{"formula": "CsNH2SO3", "sg": "P2_1/c, no. 14", "xc": "r²SCAN", "elastic constant (C46) [GPa]": -1.0}
{"formula": "NiW2B2", "sg": "P4/mbm, no. 127", "xc": "r²SCAN", "volume [Å³/atom]": 10}
{"formula": "SrZrGeO5", "sg": "C2/c", "case": "at 300 K", "xc": "r²SCAN", "lattice thermal conductivity (a) [W/(m K)]": 2.4, "lattice thermal conductivity (b) [W/(m K)]": 1.9, "lattice thermal conductivity (c) [W/(m K)]": 2.1}
{"formula": "Zr2MgNa2Te6", "sg": "C2/m, no. 12", "xc": "r2SCAN+rVV10", "energy above hull [meV/atom]": 22, "cohesive energy [eV/atom]": 3.89, "density [g/cm³]": 5.04, "formation energy with spin-orbit coupling [eV/atom]": -1.061}
{"formula": "BiLa3Se2", "sg": "P-3m1, no. 164", "xc": "vdW-DF2", "volume [Å³/atom]": 34}
{"formula": "cubic La2O3", "expt.": "La2O3 (C-form, Ia-3): optical gap 5.6 eV (film, onset of strong absorption, UV absorption edge)", "xc": "r2SCANh", "computed band gap [eV]": 4.7}
{"formula": "a-Co85Hf15", "xc": "r²SCAN", "remark": "a learned potential made the glass", "density [g/cm³]": 10.347, "formation energy [eV/atom]": -0.030}
{"formula": "MnYbO4", "sg": "I4_1/amd, no. 141", "xc": "r2SCAN+U", "mean Bader charge (Yb) [e]": 2.23, "mean Bader charge (Mn) [e]": 2.01, "mean Bader charge (O) [e]": -1.06}
{"formula": "Cd7Se6Te", "sg": "R3m, no. 160", "xc": "r²SCAN", "formation energy [eV/atom]": -0.7}
{"formula": "Ni2MnV", "sg": "P4/mmm, no. 123", "xc": "r²SCAN", "shear modulus [GPa]": 102, "Young's modulus [GPa]": 254, "Poisson ratio": 0.25, "density [g/cm³]": 7.93, "hydrostatic bulk modulus [GPa]": 168, "universal anisotropy index": 1.4}
{"formula": "Mn3Cr2V", "sg": "P4/mmm, no. 123", "xc": "r²SCAN", "remark": "metallic, and in good metals electrons carry most of the heat", "bulk over shear modulus": 1.16, "longitudinal sound speed [km/s]": 5.57, "transverse sound speed [km/s]": 3.52, "mean sound speed [km/s]": 3.88, "Debye temperature [K]": 480, "minimum lattice thermal conductivity [W/(m K)]": 1.2}
{"formula": "Hg3Te2F2", "sg": "I2_13, no. 199", "xc": "GGA-PBEsol", "lowest optical phonon at the zone centre (negative if imaginary) [cm⁻¹]": 14.59, "mean electronic relative permittivity": 8.560, "long-wavelength refractive index (mean over directions)": 2.926, "birefringence (extraordinary less ordinary index)": 0.000}
{"formula": "LiRbO", "sg": "Pnma, no. 62", "xc": "r²SCAN", "energy above hull [meV/atom]": 0.0, "cohesive energy [eV/atom]": 3.24, "density [g/cm³]": 3.56}
{"formula": "RuNi8Te8", "sg": "Fm-3m, no. 225", "xc": "r²SCAN", "states at Fermi level with spin-orbit coupling [per eV per atom]": 0.69}
{"formula": "AgBC4N4", "sg": "P-43m, no. 215", "case": "gold-on-boron substitution, 1 of 4 replaced", "xc": "HSE", "computed widest gap near the Fermi level [eV]": 4.568, "computed gap between filled and empty levels [eV]": 4.568}
{"formula": "ordered Mg0.6Zn0.3Cd0.1", "sg": "Cm, no. 8", "xc": "r²SCAN", "volume [Å³/atom]": 20}